Computed values

DFT-PBEsol run on cesium sodium iodide (CsNaI₂) (P3̄m1, trigonal) finished: unit cell volume = 176.1 Å³, number of formula units Z = 1, volume per atom = 44.03 Å³